Computed values

Compound; Space group; Method; Result
C12H10BiCl3N2; P-1, No. 2; r2SCAN+rVV10; "bismuth electric field gradient (Vzz) 13.0 ×10²¹ V/m²; quadrupole asymmetry parameter for bismuth 0.10; unsigned quadrupole coupling constant (QCC) of Bi 132 MHz; maximum bismuth nuclear quadrupole resonance (NQR) frequency 22.0 MHz"
SrLa3Zn4; P4/mmm; r²SCAN; "strontium electric field gradient (Vzz) 0.31 ×10²¹ V/m²; quadrupole asymmetry parameter for strontium 0.00; unsigned quadrupole coupling constant (QCC) of Sr 2.27 MHz; maximum strontium nuclear quadrupole resonance (NQR) frequency 0.379 MHz; zinc electric field gradient (Vzz) -0.45 ×10²¹ V/m²; quadrupole asymmetry parameter for zinc 0.36"
Ba2CeS4; Pbam; r2SCAN+rVV10; "barium electric field gradient (Vzz) -7.46 ×10²¹ V/m²; quadrupole asymmetry parameter for barium 0.49; unsigned quadrupole coupling constant (QCC) of Ba 42.6 MHz; maximum barium nuclear quadrupole resonance (NQR) frequency 22.1 MHz; cerium electric field gradient (Vzz) 13.0 ×10²¹ V/m²; quadrupole asymmetry parameter for cerium 0.69"
MnFeRu2; P4/mmm; r²SCAN; "manganese electric field gradient (Vzz) -0.08 ×10²¹ V/m²; quadrupole asymmetry parameter for manganese 0.65; unsigned quadrupole coupling constant (QCC) of Mn 0.651 MHz; maximum manganese nuclear quadrupole resonance (NQR) frequency 0.182 MHz; iron electric field gradient (Vzz) 1.24 ×10²¹ V/m²; quadrupole asymmetry parameter for iron 0.76"
HgP2; P-3m1, No. 164; r2SCAN+rVV10; "phosphorus electric field gradient (Vzz) -5.85 ×10²¹ V/m²; quadrupole asymmetry parameter for phosphorus 0.00"
C4H6Cl2N2OV; P-1, No. 2; r2SCAN+rVV10; "vanadium electric field gradient (Vzz) -3.05 ×10²¹ V/m²; quadrupole asymmetry parameter for vanadium 0.71; unsigned quadrupole coupling constant (QCC) of V 3.84 MHz; maximum vanadium nuclear quadrupole resonance (NQR) frequency 0.779 MHz; oxygen electric field gradient (Vzz) -3.71 ×10²¹ V/m²; quadrupole asymmetry parameter for oxygen 0.52"
AgNiF6; P21/c, No. 14; r2SCAN+U; "silver electric field gradient (Vzz) -8.65 ×10²¹ V/m²; quadrupole asymmetry parameter for silver 0.08; nickel electric field gradient (Vzz) -11.4 ×10²¹ V/m²; quadrupole asymmetry parameter for nickel 0.08; unsigned quadrupole coupling constant (QCC) of Ni 44.5 MHz; maximum nickel nuclear quadrupole resonance (NQR) frequency 22.3 MHz"
Y3PtIn3Si2; P-62m, No. 189; r²SCAN; "silicon electric field gradient (Vzz) -3.79 ×10²¹ V/m²; quadrupole asymmetry parameter for silicon 0.00"
Y2TiPt3Al4; P-4m2, No. 115; r²SCAN; "yttrium electric field gradient (Vzz) 4.71 ×10²¹ V/m²; quadrupole asymmetry parameter for yttrium 0.85; titanium electric field gradient (Vzz) 0.67 ×10²¹ V/m²; quadrupole asymmetry parameter for titanium 0.00; unsigned quadrupole coupling constant (QCC) of Ti 4.01 MHz; maximum titanium nuclear quadrupole resonance (NQR) frequency 0.859 MHz"
WMo3Se2S6; P3m1, No. 156; r2SCAN+rVV10; "tungsten electric field gradient (Vzz) -18.4 ×10²¹ V/m²; quadrupole asymmetry parameter for tungsten 0.00"
C4H12CuN10O8; P21/c, No. 14; r2SCAN+rVV10; "copper electric field gradient (Vzz) -4.34 ×10²¹ V/m²; quadrupole asymmetry parameter for copper 0.17; unsigned quadrupole coupling constant (QCC) of Cu 23.1 MHz; maximum copper nuclear quadrupole resonance (NQR) frequency 11.6 MHz"
maricite NaNiPO4; Pnma; r2SCAN+U; "sodium electric field gradient (Vzz) -1.31 ×10²¹ V/m²; quadrupole asymmetry parameter for sodium 0.83; unsigned quadrupole coupling constant (QCC) of Na 3.31 MHz; maximum sodium nuclear quadrupole resonance (NQR) frequency 1.83 MHz; nickel electric field gradient (Vzz) -8.29 ×10²¹ V/m²; quadrupole asymmetry parameter for nickel 0.98"
MgTi4Rh5; P4/mmm, No. 123; r²SCAN; "magnesium electric field gradient (Vzz) -0.09 ×10²¹ V/m²; quadrupole asymmetry parameter for magnesium 0.00; unsigned quadrupole coupling constant (QCC) of Mg 0.447 MHz; maximum magnesium nuclear quadrupole resonance (NQR) frequency 0.134 MHz"
Ce4C2Br5; Immm, No. 71; r2SCAN+rVV10; "carbon electric field gradient (Vzz) -1.99 ×10²¹ V/m²; quadrupole asymmetry parameter for carbon 0.13"
Ba2NiOsO6; Fm-3m, No. 225; r2SCAN+U; "barium electric field gradient (Vzz) 0.00 ×10²¹ V/m²; nickel electric field gradient (Vzz) 0.00 ×10²¹ V/m²; osmium electric field gradient (Vzz) 0.00 ×10²¹ V/m²; oxygen electric field gradient (Vzz) 7.49 ×10²¹ V/m²; quadrupole asymmetry parameter for oxygen 0.00; unsigned quadrupole coupling constant (QCC) of O 4.64 MHz"
Mg7Sn; I4/mmm, No. 139; r²SCAN; "tin electric field gradient (Vzz) 3.55 ×10²¹ V/m²; quadrupole asymmetry parameter for tin 0.00"
Ti4RhZn; P4/mmm, No. 123; r²SCAN; "rhodium electric field gradient (Vzz) -2.12 ×10²¹ V/m²; quadrupole asymmetry parameter for rhodium 0.00; zinc electric field gradient (Vzz) -1.54 ×10²¹ V/m²; quadrupole asymmetry parameter for zinc 0.00; unsigned quadrupole coupling constant (QCC) of Zn 4.53 MHz; maximum zinc nuclear quadrupole resonance (NQR) frequency 1.36 MHz"
Ba4PbAt4; C2/m, No. 12; r2SCAN+rVV10; "lead electric field gradient (Vzz) 7.27 ×10²¹ V/m²; quadrupole asymmetry parameter for lead 0.13"
Ba8Zr3Sb4O24; I4/mmm, No. 139; r²SCAN; "barium electric field gradient (Vzz) -3.57 ×10²¹ V/m²; quadrupole asymmetry parameter for barium 0.27; unsigned quadrupole coupling constant (QCC) of Ba 20.4 MHz; maximum barium nuclear quadrupole resonance (NQR) frequency 10.3 MHz"
NaBa4Bi3O; I4/mcm, No. 140; r2SCAN+rVV10; "sodium electric field gradient (Vzz) 0.96 ×10²¹ V/m²; quadrupole asymmetry parameter for sodium 0.00; unsigned quadrupole coupling constant (QCC) of Na 2.40 MHz; maximum sodium nuclear quadrupole resonance (NQR) frequency 1.20 MHz; barium electric field gradient (Vzz) -9.14 ×10²¹ V/m²; quadrupole asymmetry parameter for barium 0.92"
Sr2Ni3CuSb4; P-4m2, No. 115; r²SCAN; "strontium electric field gradient (Vzz) 1.62 ×10²¹ V/m²; quadrupole asymmetry parameter for strontium 0.50; unsigned quadrupole coupling constant (QCC) of Sr 12.0 MHz; maximum strontium nuclear quadrupole resonance (NQR) frequency 1.95 MHz; copper electric field gradient (Vzz) -0.24 ×10²¹ V/m²; quadrupole asymmetry parameter for copper 0.00"
Sr2IrAuN; P4/mmm, No. 123; r²SCAN; "strontium electric field gradient (Vzz) -9.12 ×10²¹ V/m²; quadrupole asymmetry parameter for strontium 0.21; unsigned quadrupole coupling constant (QCC) of Sr 67.3 MHz; maximum strontium nuclear quadrupole resonance (NQR) frequency 11.2 MHz; nitrogen electric field gradient (Vzz) -4.18 ×10²¹ V/m²; quadrupole asymmetry parameter for nitrogen 0.00"
Cu2SnSe2S; Cmc21, No. 36; r²SCAN; "copper electric field gradient (Vzz) 1.39 ×10²¹ V/m²; quadrupole asymmetry parameter for copper 0.24; unsigned quadrupole coupling constant (QCC) of Cu 7.42 MHz; maximum copper nuclear quadrupole resonance (NQR) frequency 3.74 MHz; tin electric field gradient (Vzz) -11.9 ×10²¹ V/m²; quadrupole asymmetry parameter for tin 0.68"
Tl5AsBr8; F-43m, No. 216; r2SCAN+rVV10; arsenic electric field gradient (Vzz) 0.00 ×10²¹ V/m²